At the r²SCAN level, Eu2NiH6 (I4/mmm) shows a resistivity times mean free path along worst axis of 50.5 ×10⁻¹⁶ Ω m² and a spin polarisation of current of -57 %.

At the r2SCAN+U level, LiYbFeF6 (P-1) (remark: One structure of this formula that might lie lower, LiYbFeF6 (structure by analogy, a second form in space group P-31c, with 18 atoms in its primitive cell), went uncalculated, so the energy above the hull may be too low) shows an energy above hull of 37 meV/atom.

According to r2SCAN+rVV10 and r2SCAN, Cd2MgTe3 (Cc) has an elastic constant (C44) of 11.5 GPa, an elastic constant (C55) of 11.5 GPa, an elastic constant (C66) of 15.2 GPa, an elastic constant (C15) of 5.2 GPa, an elastic constant (C25) of -5.3 GPa and an elastic constant (C35) of -0.1 GPa.

According to r2SCAN+rVV10, BaCl6Ru (C2/c) (temp. 300 K) has a frequency below which heat is carried in 100 nm grains (50%) of 30 cm-1 and a frequency below which heat is carried in 100 nm grains (90%) of 68 cm-1.